DFT results

Compound	Space group	Theory	Unit cell volume (10 atoms) [Å³]
trigonal La₃AlS₆	P3m1, trigonal	PET-OMAD-S+D3(BJ) (machine-learned potential)	226.9